DFT results

Compound  Space group  Functional  Surface energy [J/m2]
MnP-type IrSi (011)  -  r²SCAN  1.7
CaTa3ON5 (121)  Iba2  r²SCAN  1.4